First-principles data

Compound  Functional  Result
Pbam PbZrO3(001) on I-42d CuAlTe2(001)  r2SCAN+rVV10 with HSE06 band edges  VBM of PbZrO₃ relative to CuAlTe₂ -0.120 eV; CBM of PbZrO₃ relative to CuAlTe₂ 1.30 eV
Pnma NaMgF3(001) on Fd-3m La2Zr2O7(110)  r2SCAN+rVV10 with HSE06 band edges  VBM of NaMgF₃ relative to La₂Zr₂O₇ -3.24 eV; CBM of NaMgF₃ relative to La₂Zr₂O₇ 0.825 eV